DFT results

Zr6C5 in C2/m by DFT-r2SCAN => E above hull 0.0 meV per atom, E_coh 7.54 eV atom⁻¹, Fermi-level density of states 0.23 per eV per atom, band-structure Sommerfeld coefficient γ_band 6.1 mJ/(mol K²), density 6.39 g/cm3
BaMgIn2Al in I-4m2 by DFT-r2SCAN => E above hull 17 meV per atom, E_coh 2.84 eV atom⁻¹, Fermi-level density of states 0.32 per eV per atom, band-structure Sommerfeld coefficient γ_band 3.80 mJ/(mol K²), density 4.98 g/cm3
Bi2CuMnSe5 in Cmc21 by r2SCAN+rVV10 => E above hull 65 meV per atom, E_coh 3.34 eV atom⁻¹, Fermi-level density of states 0.34 per eV per atom, band-structure Sommerfeld coefficient γ_band 7.29 mJ/(mol K²), density 7.22 g/cm3, SOC-corrected formation energy -0.386 eV atom⁻¹
SrIn5Ga in P4/mmm by DFT-r2SCAN => E above hull 90 meV per atom, E_coh 2.59 eV atom⁻¹, Fermi-level density of states 0.37 per eV per atom, band-structure Sommerfeld coefficient γ_band 6.16 mJ/(mol K²), density 6.42 g/cm3
LiV2Br6 in P-31m by r2SCAN+U+rVV10 => E above hull 31 meV per atom, Fermi-level density of states 0.57 per eV per atom, band-structure Sommerfeld coefficient γ_band 12.15 mJ/(mol K²), density 4.38 g/cm3
Sc2Rh4ZnAl in P4/mmm by DFT-r2SCAN => E above hull 0.0 meV per atom, E_coh 5.36 eV atom⁻¹, Fermi-level density of states 0.32 per eV per atom, band-structure Sommerfeld coefficient γ_band 6.08 mJ/(mol K²), density 8.34 g/cm3
SrAg3Au9 in C2/m by DFT-r2SCAN => E above hull 54 meV per atom, E_coh 3.38 eV atom⁻¹, Fermi-level density of states 0.22 per eV per atom, band-structure Sommerfeld coefficient γ_band 6.8 mJ/(mol K²), density 14.45 g/cm3, SOC-corrected formation energy -0.198 eV atom⁻¹
Zr3Rh4Ge4 in Immm by DFT-r2SCAN => E above hull 25 meV per atom, E_coh 5.84 eV atom⁻¹, Fermi-level density of states 0.52 per eV per atom, band-structure Sommerfeld coefficient γ_band 13.6 mJ/(mol K²), density 8.93 g/cm3